First-principles data

crystal & space group & theory & result \\
\hline
Al$_{5}$TaTi$_{4}$ & P4/mmm, no. 123 & DFT-r2SCAN & mean net atomic charge of Ti from Bader analysis 0.76 e; mean net atomic charge of Ta from Bader analysis -0.28 e; mean net atomic charge of Al from Bader analysis -0.55 e \\
Li$_{2}$O$_{10}$Si$_{3}$V$_{3}$ & C2/c, no. 15 & r²SCAN+U & mean net atomic charge of Li from Bader analysis 0.91 e; mean net atomic charge of V from Bader analysis 1.55 e; mean net atomic charge of Si from Bader analysis 3.30 e; mean net atomic charge of O from Bader analysis -1.64 e \\
FO$_{2}$V & Pnma, no. 62 & r²SCAN+rVV10 & mean net atomic charge of V from Bader analysis 2.36 e; mean net atomic charge of O from Bader analysis -0.90 e; mean net atomic charge of F from Bader analysis -0.56 e \\
Ni$_{10}$Si$_{2}$Tb & P4/nmm, no. 129 & DFT-r2SCAN & mean net atomic charge of Tb from Bader analysis 1.62 e; mean net atomic charge of Ni from Bader analysis -0.24 e; mean net atomic charge of Si from Bader analysis 0.37 e \\
C$_{14}$H$_{18}$Br$_{2}$HgN$_{2}$ & P-1, no. 2 & r²SCAN+rVV10 & mean net atomic charge of N from Bader analysis -1.33 e; mean net atomic charge of H from Bader analysis 0.05 e; mean net atomic charge of Hg from Bader analysis 0.76 e; mean net atomic charge of C from Bader analysis 0.14 e; mean net atomic charge of Br from Bader analysis -0.47 e \\
NbReSi & Ima2, no. 46 & DFT-r2SCAN & mean net atomic charge of Nb from Bader analysis 1.23 e; mean net atomic charge of Re from Bader analysis -0.76 e; mean net atomic charge of Si from Bader analysis -0.47 e \\
NaSr3NbO6 & R-3c & DFT-r2SCAN & mean net atomic charge of Na from Bader analysis 0.86 e; mean net atomic charge of Sr from Bader analysis 1.59 e; mean net atomic charge of Nb from Bader analysis 2.78 e; mean net atomic charge of O from Bader analysis -1.40 e \\
As$_{3}$La$_{2}$Rh$_{4}$Sn & P-4m2, no. 115 & DFT-r2SCAN & mean net atomic charge of La from Bader analysis 1.59 e; mean net atomic charge of Rh from Bader analysis -0.61 e; mean net atomic charge of Sn from Bader analysis 0.45 e; mean net atomic charge of As from Bader analysis -0.39 e \\
Cr$_{4}$Cu$_{2}$MgS$_{8}$ & R-3m, no. 166 & DFT-r2SCAN & mean net atomic charge of Cu from Bader analysis 0.49 e; mean net atomic charge of Mg from Bader analysis 1.70 e; mean net atomic charge of Cr from Bader analysis 1.41 e; mean net atomic charge of S from Bader analysis -1.04 e \\
Al$_{4}$Ge$_{2}$RhY$_{2}$ & I4/mmm, no. 139 & DFT-r2SCAN & mean net atomic charge of Y from Bader analysis 1.54 e; mean net atomic charge of Rh from Bader analysis -4.79 e; mean net atomic charge of Al from Bader analysis 1.52 e; mean net atomic charge of Ge from Bader analysis -2.18 e \\
CsI$_{3}$Sn & Pnma, no. 62 & r²SCAN+rVV10 & mean net atomic charge of Cs from Bader analysis 0.84 e; mean net atomic charge of Sn from Bader analysis 0.97 e; mean net atomic charge of I from Bader analysis -0.60 e \\
Mn$_{5}$Ru$_{3}$ & Pmmm, no. 47 & DFT-r2SCAN & mean net atomic charge of Mn from Bader analysis 0.49 e; mean net atomic charge of Ru from Bader analysis -0.82 e \\